Simulation summary

Q: What does r2SCAN shifted to the HSE06 gap give for RbIrS2 (R-3m)?
A: The computed absorption threshold measured from the band-gap energy is 0.23 eV, the energy at which direct absorption first reaches 10 per micrometre is 2.98 eV, the 589 nm absorption coefficient due to k-conserving transitions is 0.00 per μm and the photovoltaic efficiency limit of a 0.5 μm film from direct optical transitions is 10.9 %.

Task: estimate the r2SCAN+rVV10 result for monoclinic Sr2ZnBiAs (P2_1/m, monoclinic) (temp. 300 K).
Answer: κ_lat 1.4 W/mK, k_L (no isotope scattering) 1.4 W/mK, lattice thermal conductivity at a crystallite size of 100 nm 1.0 W/mK, lattice thermal diffusivity (D_lat) 1.1 mm²/s, C_V 1.28 MJ/(m³ K) and heat-capacity-weighted anharmonic phonon linewidth as a percentage of frequency 2.0